Computed values

With DFT (r2SCAN), we obtain for Li4TaNb3O12 (space group R3) a P_s of 77.9 μC/cm2, an upper bound on the polarization switching barrier of 25.1 meV/atom, an upper bound on the polar well depth of 25.1 meV/atom, an intrinsic coercive field E_c (upper bound) of 10.4 MV/cm and an E_nonpolar − E_polar of 25.1 meV/atom.
Calculations on PtAg3 (space group #221) with rev-vdW-DF2 yield an electronic density of states near the Fermi level (within about 0.2 eV) of 0.333 states/eV per atom and an average Fermi velocity of 8.575 10⁵ m/s.
Calculations on BaCe2NiS5 (space group #140) with DFT (r2SCAN) yield a n(Ba 5p) per atom summed over filled states of 6.0, a centroid of the occupied Ba 5p PDOS (E_VBM = 0) of -13.27 eV, a n(Ce 5d) per atom summed over filled states of 1.8, a n(Ce 4f) per atom summed over filled states of 1.2, a centroid of the occupied Ce 4f PDOS (E_VBM = 0) of -0.36 eV and a n(Ni 3d) per atom summed over filled states of 8.5.
Calculations on holes in Y3AlO6 (space group #36) with HSE06 with spin–orbit coupling yield a Seebeck coefficient α for a doping density of 1e+18/cm³ at room temperature of 652 uV/K, a Seebeck coefficient α for a doping density of 1e+19/cm³ at room temperature of 454 uV/K, a Seebeck coefficient α for a doping density of 1e+20/cm³ at room temperature of 258 uV/K and a Seebeck coefficient α for a doping density of 1e+21/cm³ at room temperature of 75 uV/K.
With r2SCAN+rVV10, we obtain for Ca3SnSe4 (space group #123) (at 300 K) an ω at 50% κ_ph accumulation (100 nm grains) of 93 cm⁻¹ and an ω at 90% κ_ph accumulation (100 nm grains) of 141 cm⁻¹.
Calculations on SnTe2 (space group P21/m) with r2SCAN+rVV10 yield a DOS(E_F) (with SOC) of 0.19 per eV per atom.
Calculations on Si on Al's site in Cu2InAlSe4 (space group I-42m) with hybrid DFT (HSE06) yield an E(+/0) - E_VBM of 1.16 eV and an E_CBM - E(+/0) of 0.01 eV.
Calculations on Gd7Ni8TiO16 (space group P-1) with hybrid DFT (HSE06) yield a calculated energy band gap of 1.43 eV.
Calculations on SrCaMnTiO6 (space group #99) with r2SCAN+U yield an enthalpy of formation of -2.96 eV per atom.
With hybrid DFT (HSE06), we obtain for HgInAlS4 (space group I-4) a calculated minimum direct band gap of 2.59 eV.
With DFT (LDA), we obtain for V2MoN3 (space group R32) (remark: doubtful: it includes the strain energy of another functional's geometry) an energy relative to the composition-weighted average of MoN and VN in their P-6m2 forms of -40.66 meV/atom.
Calculations on Ba2Ca2Cu3HgO8 (space group P4/mmm) (at 600 K) with DFT (r2SCAN) yield a lattice thermal conductivity (k_L) of 2.0 W/(m K), a lattice thermal conductivity without isotope scattering of 2.0 W/(m K), a κ_lat (grain size 100 nm) of 1.8 W/(m K), a phononic thermal diffusivity of 0.74 mm²/s, a ρc_v of 2.67 MJ/(m³ K) and a heat-capacity-weighted anharmonic phonon linewidth as a percentage of frequency of 7.2.